Simulation summary

cubic Zn<sub>3</sub>CdSe<sub>4</sub> (P-43m), V<sub>Se</sub>
functional: r²SCAN with HSE06 band edges
0–0 transition energy for electron capture starting from charge state +1: 1.22 eV
E<sub>rel</sub> (e⁻ capture at q = +1): 1.11 eV
mean energy of the phonons coupled to electron capture by a center of charge +1: 11 meV
lower limit of the Huang-Rhys parameter for electron capture at q = +1: 103.5
classical barrier height E<sub>b</sub> for radiationless electron capture at defect charge +1: 0.00 eV